Calculated properties

Compound, Symmetry, Functional, Static refractive index n(0), Optical dielectric constant, Refractive index at 589 nm, Long-wavelength Δn, Refractive-index anisotropy at 589 nm, Direct-transition absorption onset at α = 1 × 10⁴ cm⁻¹ [eV]
MgIn2CrF6, I4/mmm, r²SCAN+U shifted to the HSE06 gap, 1.84, 3.38, 1.89, 0.034, 0.040, 3.81
MnTaMoO6, P42nm, r²SCAN+U shifted to the HSE06 gap, 2.53, 6.42, 3.25, 0.200, 1.007, 1.90